Computed values

Within r2SCAN, tetragonal Sc-Mg-Zr compound Sc₃Mg₂Zr (No. 123) is found to have a principal component of the electric field gradient at the magnesium site of -0.51 ×10²¹ V/m², a η of the EFG at Mg of 0.00, a Mg NQCC (absolute value) of 2.44 MHz, a highest ν_NQR(Mg) of 0.732 MHz, a principal component of the electric field gradient at the zirconium site of 3.37 ×10²¹ V/m² and a η of the EFG at Zr of 0.00.